| crystal | symmetry | method | remark | result |
|---|---|---|---|---|
| monoclinic SrLa3Pd4As4 | #12 | PBEsol | - | unit cell volume (Z = 2) 526.4 Å³ |
| Sc4NiIr3 | I4/mmm | r2SCAN | - | unit cell volume (Z = 2) 262.1 Å³; volume per atom 16.38 Å³ |
| rock-salt BaTe | - | revPBE | - | unit cell volume (Z = 4) 362.9 Å³ |
| ZrO2 | Pca21 | LDA | - | unit cell volume (12 atoms) 131.4 Å³; volume per atom 10.95 Å³ |
| bcc Cr | - | LDA | doubtful | unit cell volume (2 atoms) 21.63 Å³ |
| tetragonal BiPO4 | #141 | r2SCAN | - | unit cell volume 313.9 Å³; number of formula units Z 4 |
| monoclinic CuScBr4 | #12 | LDA | - | unit cell volume 292.4 Å³; number of formula units Z 2 |
| rhombohedral MgGa2Te4 | #166 | HSE06+D3 | - | unit cell volume (hexagonal axes, Z = 3) 611.1 Å³ |
| rhombohedral TiVC | #160 | r2SCAN | - | unit cell volume (hexagonal axes, Z = 3) 107.9 Å³; volume per atom 11.99 Å³ |
| tetragonal MnRh14Ir | #123 | r2SCAN | - | unit cell volume 220.0 Å³; number of atoms in the cell 16 |
| CoAl3 | P4/mmm | PBE | - | unit cell volume 56.77 Å³; number of formula units Z 1 |
| monoclinic Ba5Cd2As4O2 | #12 | r2SCAN+rVV10 | - | unit cell volume (Z = 2) 684.1 Å³ |
| rock-salt NiO | - | PBEsol | doubtful | unit cell volume 68.77 Å³; number of formula units Z 4 |
| tetragonal K2GeI6 | #87 | SevenNet-l3i5 (machine-learned potential) | - | unit cell volume (Z = 2) 747.4 Å³; volume per atom 41.52 Å³ |
| tetragonal Ag2CuSbS4 | #82 | r2SCAN | - | unit cell volume 359.0 Å³; number of atoms in the cell 16 |
| rhombohedral AuGaSe2 | #166 | PET-OMat-S (machine-learned potential) | - | unit cell volume (hexagonal axes) 299.0 Å³; number of formula units Z 3; volume per atom 24.91 Å³ |
| K2CaZrS4 | P2/m | BEEF-vdW | - | unit cell volume 204.2 Å³; number of formula units Z 1 |
| RbCsAu4P2 | I-4m2 | r2SCAN | - | unit cell volume 527.0 Å³; number of formula units Z 2; volume per atom 32.94 Å³ |
| trigonal AgCuCl2 | #156 | PBE | - | unit cell volume 92.84 Å³; number of atoms in the cell 4 |
| WNi14Ga | P4/mmm | r2SCAN | - | unit cell volume 175.0 Å³; number of formula units Z 1 |
| orthorhombic BaSnO2 | #59 | WC | - | unit cell volume (Z = 2) 188.0 Å³ |
| monoclinic CaMg3In2 | #12 | r2SCAN | - | unit cell volume (24 atoms) 603.6 Å³; volume per atom 25.15 Å³ |
| monoclinic Pb2LaNbO6 | #12 | AM05 | - | unit cell volume (20 atoms) 310.2 Å³ |
| tetragonal HfNbN2 | #123 | PBE | - | unit cell volume 45.38 Å³; number of atoms in the cell 4; volume per atom 11.34 Å³ |